Simulation summary

r²SCAN+rVV10 gives K2Cd3Br8 (C2/m) a hole effective mass along the b axis of 3.5 mₑ and a hole effective mass along [001] of 4.7 mₑ.
HSE06+BSE predicts that KNbO3 (P4mm) (-2% biaxial strain in the (110) plane) has an E$_{b}$ (lowest direct exciton) of 0.439 eV, a lowest dipole-allowed exciton energy of 3.296 eV and an index of refraction n at a wavelength of 589 nm accounting for electron-hole attraction of 2.424. In the lab, unstrained KNbO3 (amorphous) shows a refractive index of 2.119 (barrier layer amorphised by He ion implantation, waveguide mode profiling).
r2SCAN meta-GGA predicts that B1 La1 Pt1 Rh2 (P4/mmm) has a plasma energy ħω_p of 2.55 eV, an rms Fermi velocity ⟨v_F²⟩^(1/2) of 5.78 ×10⁵ m/s, a figure of merit ρ$_{0λ}$ of 49.8 ×10⁻¹⁶ Ω m², a lowest plasma frequency ω$_{p}$ of 2.14 eV, a ħω_p (max) of 2.73 eV and a ρ × λ (best axis) of 43.5 ×10⁻¹⁶ Ω m².
r²SCAN+U predicts that Cu2 Mn1 O7 Sr2 Y1 (Ima2) has a Mn local moment of 3.22 μ_B.
SevenNet-l3i5 (machine-learned potential) predicts that C1 Ga1 Mg3 (Pm-3m) has a cell volume per atom of 17 Å^3/atom.
HSE06 hybrid DFT gives the Au-Sb pair (Au$_\text{Si}$–Sb$_\text{Si}$) in Si a total spin moment for q = +1 of 1 μ_B and a total spin moment for q = -1 of 1 μ_B.
HSE06 with r²SCAN's spin-orbit shift predicts that YOI on Mo0.5W0.5Te2 has a theoretical E$_{g}$(Mo$_{0.5}$W$_{0.5}$Te$_{2}$) of 1.29 eV and a theoretical E$_{g}$(YOI) of 4.44 eV.
r2SCAN meta-GGA predicts that Cs1 F3 Pu1 (C2/m) has a valence-band separation E$_{v1}$ − E$_{v2}$ within the VBM spin channel of 0.22 eV.
r2SCAN meta-GGA gives the 119Sn Mössbauer spectrum of Zr2Pt2SnGe (Pm) an average isomer shift relative to CaSnO$_{3}$ or SnO$_{2}$ of 1.49 mm/s.
r2SCAN meta-GGA predicts that K2SrCu(NO2)6 (Fmmm) has a hole effective mass along [001] of 3.9 mₑ and a hole effective mass along a of 21 mₑ.
r2SCAN meta-GGA gives cubic ZrAl$_{3}$ an EFG tensor eigenvalue V$_{zz}$ for Zr of 0.00 ×10²¹ V/m², an EFG tensor eigenvalue V$_{zz}$ for Al of 2.11 ×10²¹ V/m², a η of the EFG at Al of 0.00, an Al quadrupolar coupling magnitude of 7.49 MHz and a max. NQR freq. (Al) of 2.25 MHz.
r2SCAN meta-GGA gives AgZr2(PO4)3 (R-3c) an average QTAIM atomic volume of Ag of 22.7 Å³, an average QTAIM atomic volume of Zr of 10.0 Å³, an average QTAIM atomic volume of P of 2.8 Å³ and an average QTAIM atomic volume of O of 16.7 Å³.
r²SCAN+rVV10 predicts that P42/mnm RuIn3(001) on Fm-3m YN(100) has an ideal work of separation (W$_{sep}$) of 1.43 J/m2, a shortest nearest-neighbor distance across the interface of 2.29 angstrom and a dipole-induced potential shift at the interface of 1.31 eV.
r²SCAN+rVV10 gives B1 TiC (partner: Ru(0001)) a work of adhesion to Ru(0001) (r2SCAN+rVV10) of 3.67 J/m2, a ratio of work of adhesion to work of cohesion for the interface with Ru(0001) (DFT, r2SCAN+rVV10) of 0.57 and an interface energy with Ru(0001) (r2SCAN+rVV10) of 1.63 J/m2.
r2SCAN meta-GGA predicts that Ta2W2Cu (I4/mmm) has a lowest zone-centre optic mode frequency (negative when imaginary) of 100.9 cm-1.
r2SCAN meta-GGA gives B3 Ba3 In1 O9 (R-3) (temperature: 600 K) a phononic part of the thermal conductivity for heat flow along the crystallographic a axis of 1.3 W m⁻¹ K⁻¹, a lattice thermal conductivity κ$_{l}$ in the b direction of 1.3 W m⁻¹ K⁻¹ and a κ$_{ph}$ ∥ c of 1.7 W m⁻¹ K⁻¹.